Calculated properties

Er2S3 (P2_1/m, monoclinic) by r²SCAN (remark: 4f levels left out) -> calculated E_gap 1.5 eV [observed: Er2S3 (monoclinic, P21/m): band gap 2.58 eV (single crystal)]
Ir2TiZrSb2 (Pm, monoclinic) by r²SCAN -> Pugh's ratio B/G 2.26, speed of longitudinal sound waves 5.01 km s⁻¹, sound velocity v_T (shear mode) 2.65 km s⁻¹, Debye velocity 2.96 km s⁻¹, Debye temperature θ_D 323 K, minimum lattice thermal conductivity κ_min 0.77 W/(m K)
Au2CuLa4Sb8 (I-42m, tetragonal) by r2SCAN+rVV10 -> average partial charge on lanthanum by Bader partitioning 1.53 e, average partial charge on copper by Bader partitioning 0.00 e, average partial charge on gold by Bader partitioning -0.85 e, average partial charge on antimony by Bader partitioning -0.55 e
KBeP3O9 (P212121), at 300 K by r²SCAN -> κ_ph with boundary scattering for 100 nm grains 1.2 W/(m K), volumetric specific heat at constant volume 1.84 MJ/(m³ K)
Ga2Zn3Ag2 (C2/m, monoclinic) by r²SCAN -> Re(ε) at 633 nm -25, absorptive part ε_2 of the complex permittivity for 633 nm light 22
ZnNiAsBr (P2_1/m, monoclinic) by r2SCAN+rVV10 -> mean atomic volume 19 Å3/atom
double perovskite WFeCa2O6 by r2SCAN+U -> mean atomic volume 12 Å3/atom
Zn6PdBa (P4/mmm, tetragonal) by r²SCAN -> electric field gradient V_zz at Ba -1.39 ×10²¹ V/m², η_Q(Ba) 0.00, abs(C_Q) for Ba 7.90 MHz, max. NQR freq. (Ba) 3.95 MHz, electric field gradient V_zz at Pd 1.95 ×10²¹ V/m², η_Q(Pd) 0.00
3C-SiC–Hf0.1Zr0.9O2 interface by dielectric-dependent PBE0 (remark: a learned potential made the glass; this method failed its lab check) -> calculated gate dielectric bandgap 5.577 eV
MgSb4O9 (P2/c, monoclinic) by HSE -> lattice thermal conductivity κ_a at 300 K (Boltzmann transport, HSE06 hybrid functional) 4.34 W/(m K), bb component of the lattice thermal conductivity tensor at 300 K (BTE with HSE06 force constants) 4.93 W/(m K), lattice thermal conductivity along the c axis at 300 K (BTE, HSE06) 6.58 W/(m K), κ-weighted median phonon MFP (HSE06, BTE, 300 K) 65.8 nm, HSE06-BTE average κ_lat at 300 K with no isotope scattering 5.13 W/(m K), Γ_4ph/Γ_total of heat-carrying modes (300 K, BTE, HSE06) 6.0 %
Ti5Si4 (Pnma, orthorhombic) by PBEsol+DMFT at 600 K with a fixed double counting, paramagnetic -> energy gap from paramagnetic DMFT 0.0 eV, correlation-induced mass enhancement calculated with DMFT 1.18, DMFT Sommerfeld coefficient per mole of formula units 14.3 mJ/(mol K²), instantaneous local moment (DFT+DMFT) 1.651 μB, long-time local moment from DMFT 0.13 μB
Li3Ni4Ge4 (I-43m) by r²SCAN -> density of states at the Fermi level 0.36 per eV per atom